First-principles data

In the lab, Ta2Si (I4/mcm) shows a resistivity of 124 μΩ cm (C16). the Boltzmann equation for a metal (on r2SCAN's electron-phonon coupling, with PBEsol's spin-orbit correction) predicts that Ta₂Si (I4/mcm, no. 140) has an electron λ_mfp(300 K) of 6.6 nm, an electron-phonon resistivity ρe-ph at T = 300 K of 39.43 μΩ cm, a 300 K resistivity of 8-nm-wide square nanowires from r2SCAN, corrected for spin-orbit interaction where applicable of 46.6 μΩ cm, a r2SCAN Drude scattering time τ of electrons at 300 K, including any SOC correction of 14.5 fs, a ratio of worst-direction to best-direction resistivity in r2SCAN, after any SOC correction of 1.52 and a phonon-limited resistivity at 300 K along the most conductive direction (r2SCAN, with any spin-orbit correction) of 30.48 μΩ cm.